Simulation summary

Task: estimate the self-consistent phonons (a learned potential corrected by r²SCAN, on DFT's structure as the potential relaxed it when warm) result for La$_{3}$MgN (Pm$\bar{3}$m, no. 221) (temperature: 300).
Answer: lowest static mode wavenumber in the superlattice at 300 K from SCPH using an r2SCAN-corrected machine-learned force field 14 1/cm, static ω of the softest cell-doubling phonon (T = 300 K, SCPH, r²SCAN-corrected ML potential) 14 1/cm, static-limit frequency of the softest q = 0 optical phonon at 300 K from SCPH with a machine-learned force field corrected to r²SCAN 62 1/cm, anharmonicity measure σ including zero-point motion at 300 K from SCPH with an r2SCAN-corrected potential 0.27, volume at 300 K from SCPH with an r2SCAN-corrected machine-learned potential 28.11 Å³/atom and vibrational contribution to the free energy at 300 K by SCPH with an interatomic potential corrected to the r2SCAN level -44.6 meV/atom